## trigonal Nb$_2$Mo$_2$CN$_3$ in P3m1
optB88-vdW results
volume of the conventional unit cell: 86.89 Å³
number of formula units Z: 1

## rhombohedral Sb$_6$TeO$_{12}$ in R$\bar{3}$
DFT (r2SCAN) results
volume of the conventional unit cell (hexagonal axes): 953.9 Å³
number of formula units Z: 3

## monoclinic Ca$_2$CrN$_3$ in C2/c
DFT (r2SCAN) results
volume of the conventional unit cell (48 atoms): 652.3 Å³

## triclinic Cr$_7$TiO$_{12}$ in P1
r²SCAN+U results
volume of the conventional unit cell (Z = 1): 197.0 Å³

## Mo2Si5C7 in R3m
DFT (PBEsol) results
volume of the conventional unit cell (hexagonal axes, Z = 3): 460.6 Å³

## tetragonal La$_3$Bi$_2$Ni$_2$O$_4$ in I4/mmm
r²SCAN+rVV10 results
volume of the conventional unit cell: 420.4 Å³
number of atoms in the cell: 22
volume per atom: 19.11 Å³

## cubic ruthenium monosilicide (RuSi) in F$\bar{4}$3m
PET-OMat-S (machine-learned potential) results
volume of the conventional unit cell: 150.5 Å³
number of formula units Z: 4

## rock-salt ZrN in Fm-3m
DFT (PBE) results
volume of the conventional unit cell (8 atoms): 96.98 Å³